Calculated properties

SnSe(010) (Cmcm) on tetragonal MgGeAs2(001) by r²SCAN+rVV10 with HSE06 band edges → valence offset (film less substrate) 0.15 eV, conduction offset (film less substrate) -0.88 eV
K2SiS3 [C2/m] by PET-MAD-S 1.6 (machine-learned potential) → volume 27.2 Å³ per atom
Fe14GaGe [Cmmm] by DFT (r2SCAN) → density 8.02 g/cm³, energy above competing phases 28 meV/atom, cohesive energy 4.54 eV/atom, states at Fermi level 0.53 per eV per atom
Pd2CuIn [P4/mmm], biaxially strained by +2% in the (110) plane, cell otherwise fixed by DFT-PBEsol → density of states within about 0.2 eV of the Fermi level 0.222 states/eV per atom, energy relative to the unstrained cell 13.00 meV/atom, mean in-plane stress, positive in tension 6.544 GPa
CdS(10-10) contacted by TaPd3 by r²SCAN with HSE06 band edges (remark: this method failed its lab check) → electron barrier 0.22 eV, hole barrier 1.95 eV
HfPo [P63/mmc], neutral Po vacancy, Hf-rich limit, 36-atom supercell by optB88-vdW (remark: doubtful: it includes the strain energy of another functional's geometry) → defect formation energy -1.23 eV
Ba3V2O8 [R-3m] by DFT (r2SCAN) → shear modulus 35 GPa, Young's modulus 92 GPa
Cs2PaSeI5 [I4mm] by r²SCAN + spin-orbit coupling → valence spin splitting 0.00 meV, valence spin splitting coefficient α 0.08 eV Å, conduction spin splitting 9 meV, conduction spin splitting coefficient α 0.05 eV Å